Calculated properties

PaSeBr (Pmmn) by r2SCAN+rVV10 → states at Fermi level with spin-orbit coupling 0.51 per eV per atom
NbRh (Pmma) by r2SCAN meta-GGA → absorption of a small sphere in water (400 to 700 nm) 10 μm²/μm³, absorption of a small sphere in water (700 to 1350 nm) 3.9 μm²/μm³
(110)-oriented Ni$_{7}$Zn$_{6}$Ge$_{2}$ surface (Fd$\bar{3}$m) by RPBE (remark: on the Ni3Zn3Ge side of (110), O next to Ni and Zn, H to Ni) → energy of H2O's fragments side by side in RPBE -0.54 eV
TiNbWAu (P4/nmm) by r2SCAN meta-GGA → bulk modulus 192 GPa
Ca$_{6}$Se$_{3}$O$_{2}$ (C2/m), +0.5% biaxial strain in the (001) plane by LAK → calculated smallest direct gap 0.879 eV
Hf3CuZn3 (Imm2) by r2SCAN meta-GGA → net moment 0.1 μB/atom
CsTlCoCl$_{4}$ (P2$_{1}$/m) by r2SCAN+U+rVV10 → electron mass (at 11° from the normal to the ab plane) 37 m_e
CaCu$_{2}$O$_{3}$ (Pmmn) by r2SCAN meta-GGA → volume 12 Å³/atom